First-principles data

r2SCAN predicts that Ga8Cu4Yb [No. 139] has a cell volume of 393.9 Å³ and a number of formula units Z of 2. r²SCAN+rVV10 predicts that NiZnTe3O8 [No. 5] has a volume of the unit cell of 732.2 Å³ and a number of atoms in the cell of 52. PET-MAD-S 1.6 (machine-learned potential) gives CoPt2Al4 [R-3m] a cell volume (hexagonal axes, Z = 3) of 307.2 Å³. LDA gives HfTi3 [No. 194] a unit cell volume of 138.6 Å³ and a number of formula units Z of 2. r2SCAN predicts that CuPd2Hf3 [No. 123] has a conventional cell volume of 105.6 Å³ and a number of formula units Z of 1. PET-OMat-S (machine-learned potential) predicts that Ni8PtFeMn2 [No. 8] has a cell volume (Z = 2) of 280.4 Å³. PET-OMAD-S (machine-learned potential) gives AlSc2Y2N5 [No. 160] a cell volume (hexagonal axes) of 354.1 Å³, a number of formula units Z of 3 and a volume per atom of 11.80 Å³. r²SCAN+rVV10 predicts that CsCrP2Se5S2 [C2] has a cell volume (22 atoms) of 602.8 Å³.